{"compound": "B4 V1", "space_group": "Immm", "method": "PBEsol+DMFT", "Sommerfeld parameter γ [mJ/(mol K²)]": 4.360}
{"compound": "NiB4", "space_group": "R-3m", "system": "+1.6% biaxial strain in the (0001) plane", "method": "PBEsol+DMFT", "Sommerfeld parameter γ [mJ/(mol K²)]": 2.035}
{"compound": "AgCu2Cl4", "space_group": "P-42m", "system": "at 4 GPa", "method": "PBEsol+DMFT", "Sommerfeld parameter γ [mJ/(mol K²)]": 32.032}
{"compound": "B2 Cr1 Mo1", "space_group": "Amm2", "method": "PBEsol+DMFT", "Sommerfeld parameter γ [mJ/(mol K²)]": 7.156}
{"compound": "L12 VPd3", "system": "-0.5% biaxial strain in the (001) plane", "method": "PBEsol+DMFT", "Sommerfeld parameter γ [mJ/(mol K²)]": 72.16}
{"compound": "WMn2Ge", "space_group": "P4/mmm", "method": "PBEsol+DMFT", "Sommerfeld parameter γ [mJ/(mol K²)]": 5.740}
{"compound": "HfTiGa4Al6", "space_group": "I-42m", "method": "PBEsol+DMFT", "Sommerfeld parameter γ [mJ/(mol K²)]": 11.04}
{"compound": "Ga1 N1 V1 Zr2", "space_group": "Cmc2_1", "method": "PBEsol+DMFT", "Sommerfeld parameter γ [mJ/(mol K²)]": 9.680}
{"compound": "Mn1 Ta2 W1(1 1 0) surface", "space_group": "Fm-3m", "system": "8.8 Å film", "method": "PBEsol+DMFT", "Sommerfeld parameter γ [mJ/(mol K²)]": 19.096}
{"compound": "Ge1 Ru1", "space_group": "P6/mmm", "method": "PBEsol+DMFT", "Sommerfeld parameter γ [mJ/(mol K²)]": 8.212}
{"compound": "As1 P1 V1 W1(0 1 0) surface", "space_group": "Pmn2_1", "system": "11.4 Å film", "method": "PBEsol+DMFT", "Sommerfeld parameter γ [mJ/(mol K²)]": 5.948}
{"compound": "Mo1 Ti1 V4", "space_group": "F-43m", "method": "PBEsol+DMFT", "Sommerfeld parameter γ [mJ/(mol K²)]": 40.794}